Calculated properties

silicon-I, nearest-neighbor Sn(Si)–Pt(Si) pair by HSE06 (remark: another spin is within 0.1 eV) → total spin moment for q = 0 0 μB
C3H9N9O (space group P2_1, monoclinic) by r²SCAN+rVV10 → C 2p electron count per atom (filled states) 1.8, centroid of the occupied C 2p PDOS (E_VBM = 0) -6.84 eV, H 1s electron count per atom (filled states) 0.5, centroid of the occupied H 1s PDOS (E_VBM = 0) -8.06 eV, O 2p electron count per atom (filled states) 4.7, centroid of the occupied O 2p PDOS (E_VBM = 0) -3.54 eV
Sn3BaO4 (space group P-62c, hexagonal) by a thermal average over PBEsol's bands (fitted to HSE06's) → m*_cond (electrons, HSE06 bands) 0.631 m_0
NiPtSb4 (space group P2/m) by r2SCAN → R(450 nm) 63 %, R(550 nm) 59 %, R(633 nm) 58 %, R(650 nm) 58 %
Au2BaGeSe2S2 (space group C2, monoclinic) by r²SCAN+rVV10 and r²SCAN (remark: signs depend on the cell's orientation) → e34 component of the piezoelectric stress tensor -0.19 C/m², e36 component of the piezoelectric stress tensor 0.05 C/m²
CaLaIr2Zn (space group Imm2) by r2SCAN → absorptive part of the interband relative permittivity at 3 eV 14, absorptive part of the interband relative permittivity at 5 eV 6.0
vasilite (Pd16S7) by r2SCAN → elastic constant C11 177 GPa, elastic constant C12 126 GPa, elastic constant C44 42.2 GPa
C12H9ClFNO3 (space group P-1, triclinic) by r²SCAN+rVV10 → splitting of the top two valence bands 0.16 eV